Calculated properties

Q: What does r2SCAN give for CrMnPt₂ (P4/mmm)?
A: The volume of the conventional unit cell is 57.92 Å³, the number of formula units Z is 1 and the volume per atom is 14.48 Å³.

Task: estimate the r2SCAN result for PbY₄Si₃O₁₃ (P6₃).
Answer: unit-cell volume (42 atoms) 528.4 Å³

Q: What does r2SCAN give for TlHSeO4 (P21/m)?
A: The cell volume V (Z = 2) is 215.5 Å³.

Q: What does r2SCAN give for ScInSe2 (R-3m)?
A: The cell volume V (hexagonal axes) is 306.0 Å³ and the number of formula units Z is 3.

Task: estimate the SevenNet-l3i5 (machine-learned potential) result for Ir₂Ni₁₀CuAu₃ (Pmmm).
Answer: unit cell volume 204.1 Å³, number of atoms in the cell 16 and volume per atom 12.76 Å³

Q: What does r2SCAN+rVV10 give for Hf₂B₃Sb (P3̄m1)?
A: The cell volume (12 atoms) is 165.6 Å³.

Task: estimate the r2SCAN result for Nb₁₂AlSiSb₂ (Fm3̄).
Answer: volume of the conventional unit cell 1137 Å³, number of formula units Z 4 and volume per atom 17.76 Å³

Q: What does r2SCAN give for Ti4AuAl3 (P4/mmm)?
A: The unit cell volume (8 atoms) is 129.4 Å³.

Q: What does r2SCAN+D4 give for antimonyl chloride (Pnma)?
A: The cell volume is 268.1 Å³ and the number of atoms in the cell is 12.

Task: estimate the PBEsol result for In₂Ga₃AlAs₃P₃ (Cm).
Answer: cell volume (Z = 2) 552.6 Å³

Q: What does HSEsol give for Cu₈In₄Al₄SbTe₁₅ (P1)?
A: The unit-cell volume is 897.3 Å³ and the number of formula units Z is 1.

Task: estimate the r2SCAN result for Mg₅ZnS₂Te₄ (P3m1).
Answer: volume of the unit cell 348.1 Å³ and number of formula units Z 1